With DFT (r2SCAN), we obtain for a Ti₃ZnO(130) slab in #63 (remark: on (130), next to Ti) a r²SCAN barrier height ΔE‡ for dissociating adsorbed H₂ of 0.18 eV and a H₂ dissociation TS energy (r2SCAN) of -0.34 eV.